First-principles data

| compound | symmetry | method | result |
|---|---|---|---|
| rhombohedral Ta₃MoC₄ | R3̄m, #166 | DFT (r2SCAN) | unit cell volume (hexagonal axes, 24 atoms) 267.4 Å³ |
| orthorhombic CrPt | Pmma, #51 | DFT (r2SCAN) | unit cell volume (4 atoms) 58.04 Å³ |
| rhombohedral MgInAlO₄ | R3m, #160 | DFT (PBE) | cell volume (hexagonal axes) 241.9 Å³; number of atoms in the cell 21 |
| monoclinic Ni₅CoTe₁₂ | C2/m, #12 | r²SCAN+rVV10 | unit cell volume (36 atoms) 839.2 Å³ |
| BaPtAuAsSb | P4/nmm | DFT (PBEsol) | unit cell volume 229.7 Å³; number of atoms in the cell 10 |
| monoclinic C₁₅H₈F₅NO₃ | P2₁, #4 | r²SCAN+rVV10 | unit-cell volume 663.7 Å³; number of formula units Z 2 |
| trigonal SrAl₂Si₂ | P3̄m1, #164 | PBE+D3 | unit cell volume 111.2 Å³; number of atoms in the cell 5 |
| trigonal Ni₂ZnSi₂ | P3̄m1, #164 | DFT (r2SCAN) | unit cell volume 62.30 Å³; number of formula units Z 1 |
| cubic barium manganite (BaMnO₃) | Pm3̄m, #221 | PET-OMat-S (machine-learned potential) | volume of the conventional unit cell (Z = 1) 64.84 Å³ |
| orthorhombic LaCu₅Si₃ | Cmcm, #63 | DFT (r2SCAN) | cell volume V 545.8 Å³; number of formula units Z 4; volume per atom 15.16 Å³ |
| orthorhombic germania (GeO₂) | C222₁, #20 | DFT (PBEsol) | volume of the conventional unit cell 392.7 Å³; number of formula units Z 8 |
| Mn5Si3-type Zr₅Si₃ | - | DFT (PBEsol) | unit cell volume 300.3 Å³; number of formula units Z 2; volume per atom 18.77 Å³ |
| full-Heusler LiPd₂Ge | - | DFT (LDA) | cell volume V 208.3 Å³; number of atoms in the cell 16 |
| rhombohedral Na₄RaP₂ | R3̄m, #166 | hybrid DFT (HSE06) | cell volume (hexagonal axes, 21 atoms) 549.4 Å³; volume per atom 26.16 Å³ |
| tetragonal BePd₂ | I4/mmm, #139 | LAK | unit cell volume 79.22 Å³; number of formula units Z 2 |
| trigonal Al₂PSb | P3m1, #156 | DFT (r2SCAN) | volume of the unit cell (16 atoms) 395.9 Å³ |
| MnFeGaAs | P21 | DFT (PBEsol) | unit cell volume 100.8 Å³; number of formula units Z 2 |
| α-lithia | - | rigid-ion Morse (force field) | volume of the conventional unit cell (12 atoms) 98.82 Å³; volume per atom 8.235 Å³ |
| C4H6Se | C2/c | rVV10 | unit-cell volume 1422 Å³; number of formula units Z 12 |
| CdGaAlS4 | I-4 | r²SCANh | unit-cell volume (14 atoms) 317.7 Å³; volume per atom 22.69 Å³ |
| Pt2GaAl2 | P3m1 | MACE-MPA-0 (machine-learned potential) | volume of the unit cell (5 atoms) 81.53 Å³; volume per atom 16.31 Å³ |
| tetragonal LiAgSO₄ | I4̄, #82 | DFT (PBEsol) | cell volume V (Z = 2) 192.7 Å³; volume per atom 13.76 Å³ |
| hexagonal InAlO₃ | P6₃/mmc, #194 | DFT (PBE) | conventional cell volume 112.5 Å³; number of atoms in the cell 10 |
| triclinic NaFeHfS₃ | P1̄, #2 | DFT (r2SCAN) | unit cell volume (24 atoms) 479.3 Å³; volume per atom 19.97 Å³ |